We ran DFT-PBEsol on BrH₄N [Imm2] (remark: doubtful: two programs disagree under PBEsol) and found that its lowest optical phonon at the zone centre (negative if imaginary) is 130.4 cm⁻¹.

When AuHfMgRu [F-43m] is calculated with BEEF-vdW, the lowest optical phonon at the zone centre (negative if imaginary) is 114.8 cm⁻¹.

We ran DFT-PBEsol on AlAsInP [Pmm2] (+1% biaxial strain in the (001) plane) and found that its lowest optical phonon at the zone centre (negative if imaginary) is 78.12 cm⁻¹, its mean lattice thermal conductivity at 300 K is 24.68 W/(m K) and its mean lattice thermal conductivity at 300 K with a single isotope of each element is 24.74 W/(m K).

We ran DFT-r2SCAN on CaGeHfO₅ [C2/c] (+3% biaxial strain in the (001) plane, other dimensions held) and found that its lowest optical phonon at the zone centre (negative if imaginary) is 38.22 cm⁻¹, its mean electronic relative permittivity is 3.491 and its long-wavelength refractive index (mean over directions) is 1.869.

We ran DFT-PBEsol on GeSn [Pmna] and found that its lowest optical phonon at the zone centre (negative if imaginary) is 33.11 cm⁻¹.

We ran DFT-PBEsol on Au₂MgSrZn₂ [P-3m1] and found that its lowest optical phonon at the zone centre (negative if imaginary) is 53.75 cm⁻¹.

We ran DFT-PBEsol on NTi₃ [Cmmm] (on the lattice of Ti3O) and found that its lowest optical phonon at the zone centre (negative if imaginary) is 197.2 cm⁻¹, its electron-phonon coupling constant λ is 0.304 and its electrons' mean free path at 300 K is 5.854 nm.

We ran DFT-r2SCAN on RuIn3 [P42/mnm] (+3.6% shear strain between [001] and [110]) and found that its lowest optical phonon at the zone centre (negative if imaginary) is 47.88 cm⁻¹.

When In3Al3Sb2As4 [P3m1] (at 3 GPa) is calculated with DFT-r2SCAN, the lowest optical phonon at the zone centre (negative if imaginary) is 29.71 cm⁻¹.

When AtBa₂KO₆ [R-3] is calculated with PET-MAD-S 1.6 (machine-learned potential), the lowest optical phonon at the zone centre (negative if imaginary) is 47.31 cm⁻¹.

We ran DFT (LDA) on Ge₂LaNi [R-3m] and found that its lowest optical phonon at the zone centre (negative if imaginary) is 127.2 cm⁻¹.

When CdCl₆CsSc [P312] is calculated with DFT-r2SCAN, the lowest optical phonon at the zone centre (negative if imaginary) is 45.96 cm⁻¹, the mean electronic relative permittivity is 2.629, the long-wavelength refractive index (mean over directions) is 1.621 and the birefringence (extraordinary less ordinary index) is -0.107.

When AsLaO₆Pt [P312] (on the lattice of LaPtSbO6) is calculated with DFT-r2SCAN, the lowest optical phonon at the zone centre (negative if imaginary) is 99.12 cm⁻¹, the mean electronic relative permittivity is 4.828, the long-wavelength refractive index (mean over directions) is 2.197 and the birefringence (extraordinary less ordinary index) is -0.309.

We ran PET-OMAD-S (machine-learned potential) on Mg3P2 [P-3m1] and found that its lowest optical phonon at the zone centre (negative if imaginary) is 155.5 cm⁻¹.

We ran DFT-PBEsol on CsRb3Se2 [P-4m2] and found that its lowest optical phonon at the zone centre (negative if imaginary) is 43.61 cm⁻¹, its mean electronic relative permittivity is 3.481 and its long-wavelength refractive index (mean over directions) is 1.866.

We ran PBE0-1/3 on LiInSnTe3Se [P1] and found that its lowest optical phonon at the zone centre (negative if imaginary) is 46.94 cm⁻¹.

We ran DFT-HSE06 on Cu2CdTiS4 [I-42m] and found that its lowest optical phonon at the zone centre (negative if imaginary) is 61.82 cm⁻¹.

We ran DFT-PBEsol on CdPb₂Te₃ [Immm] and found that its lowest optical phonon at the zone centre (negative if imaginary) is -31.66 cm⁻¹.

When L12 Mn3Ge [Pm-3m] (-2% biaxial strain in the (001) plane) is calculated with DFT-HSE06 (remark: doubtful), the lowest optical phonon at the zone centre (negative if imaginary) is 148.6 cm⁻¹.

When As₃GaIn₅PSb₂ [P1] (+2.4% biaxial strain in the (010) plane) is calculated with PET-MAD-S 1.6 (machine-learned potential), the lowest optical phonon at the zone centre (negative if imaginary) is 46.48 cm⁻¹.

We ran PET-MAD-S 1.6 (machine-learned potential) on AlMo₂Rh [Pmmm] and found that its lowest optical phonon at the zone centre (negative if imaginary) is 89.35 cm⁻¹.

We ran DFT-HSE06 on SnPAsO6 [P312] and found that its lowest optical phonon at the zone centre (negative if imaginary) is -41.91 cm⁻¹.

We ran DFT-PBEsol on Br₃FHNa₅ [Cm] and found that its lowest optical phonon at the zone centre (negative if imaginary) is 39.42 cm⁻¹, its mean electronic relative permittivity is 2.817 and its long-wavelength refractive index (mean over directions) is 1.678.

We ran PET-OMAD-S+D3(BJ) (machine-learned potential) on Br₅Ca₂CdI [Cm] (+2.4% uniaxial strain along [010]) and found that its lowest optical phonon at the zone centre (negative if imaginary) is 29.51 cm⁻¹.

We ran PET-OMAD-S (machine-learned potential) on BaNiSn₃ [I4mm] (+1% biaxial strain in the (001) plane) and found that its lowest optical phonon at the zone centre (negative if imaginary) is 72.58 cm⁻¹.

We ran DFT-r2SCAN on Br₂F₂K₂Ni [C2/m] and found that its lowest optical phonon at the zone centre (negative if imaginary) is 72.34 cm⁻¹.

When Br₆KPb₂Tl [R3] is calculated with DFT-HSE06, the lowest optical phonon at the zone centre (negative if imaginary) is 32.35 cm⁻¹.

When BaGa₂Mg₄Sn [P4/mmm] is calculated with DFT-PBEsol, the lowest optical phonon at the zone centre (negative if imaginary) is 77.28 cm⁻¹.

We ran DFT-PBEsol on Ba₂RuSe₆Sr [R-3] and found that its lowest optical phonon at the zone centre (negative if imaginary) is -119.2 cm⁻¹.

When O₂Pd [P6₃mc] is calculated with PET-OMat-S+D3(BJ) (machine-learned potential), the lowest optical phonon at the zone centre (negative if imaginary) is 35.49 cm⁻¹, the mean lattice thermal conductivity at 300 K is 179.7 W/(m K), the lattice thermal conductivity across the c axis at 300 K is 267.9 W/(m K), the lattice thermal conductivity along the c axis at 300 K is 3.335 W/(m K) and the mean lattice thermal conductivity at 300 K with a single isotope of each element is 220.1 W/(m K).

We ran DFT-PBEsol on AgAl₂Cu₅ [P4/mmm] and found that its lowest optical phonon at the zone centre (negative if imaginary) is 114.7 cm⁻¹, its resistivity from phonons at 300 K (in the basal plane) is 4.624 μΩ cm, its resistivity from phonons at 300 K (along c) is 5.128 μΩ cm, its electron-phonon coupling constant λ is 0.292 and its electrons' mean free path at 300 K is 16.80 nm.

We ran DFT-r2SCAN on Pt₄Ti₃ [I4/mmm] (on the lattice of Ti3Cu4) and found that its lowest optical phonon at the zone centre (negative if imaginary) is 80.07 cm⁻¹.